With WC, we obtain for monoclinic Cu2Na2Rb2SbP (Pm) (remark: doubtful: it includes the strain energy of another functional's geometry) an enthalpy of mixing ΔH_mix from the P21/m end members RbNaCuP and RbNaCuSb of 2.355 meV per atom.